r²SCAN shifted to the HSE06 gap + SOC gives Ca3USc2As6 (C2/m) a theoretical onset energy in excess of the band gap Eg of 0.13 eV, a photon energy hν at the 10 per micron onset of direct absorption of 1.75 eV, a direct contribution to the absorption coefficient at 589 nm of 34 per μm and a maximum theoretical PV efficiency for a 0.5-micrometer-thick absorber (direct absorption only) of 29.6 %. r²SCAN+rVV10 shifted to the HSE06 gap gives C30H8F10N4 (P-1) a theoretical onset energy in excess of the band gap Eg of 0.01 eV, a photon energy hν at the 10 per micron onset of direct absorption of 2.13 eV and a maximum theoretical PV efficiency for a 0.5-micrometer-thick absorber (direct absorption only) of 26.6 %.